Computed values

Cs3HgCd2Br9 (P-3m1, trigonal) / r2SCAN+rVV10 / nearest neighbours (Cd–Br): 2.74 Å / nearest neighbours (Hg–Br): 2.78 Å / nearest neighbours (Cs–Br): 3.89 Å
Zr3NbBi (C2/m, monoclinic) / DFT-r2SCAN / nearest neighbours (Nb–Nb): 2.84 Å / nearest neighbours (Zr–Nb): 2.91 Å / nearest neighbours (Zr–Bi): 3.01 Å